## MgScZrN3 (C2/m, monoclinic), Vac_{N}^0
r2SCAN results
ΔM_tot per vacancy: 0.00 μB